{"compound": "HfZrTi2Fe2Ru2", "space_group": "P-4m2", "method": "PBEsol", "volume of the conventional unit cell [Å³]": 117.4, "number of atoms in the cell": 8}
{"compound": "La5Ru3Al2", "space_group": "I213", "method": "r2SCAN", "volume of the conventional unit cell [Å³]": 985.6, "number of formula units Z": 4}
{"compound": "Zn2GaNO2", "space_group": "Cmc21", "method": "PBEsol+U", "volume of the conventional unit cell [Å³]": 263.3, "number of formula units Z": 4, "volume per atom [Å³]": 10.97}
{"compound": "Y3Co7Au2", "space_group": "R-3m", "method": "PBEsol", "volume of the conventional unit cell (hexagonal axes, Z = 3) [Å³]": 544.0}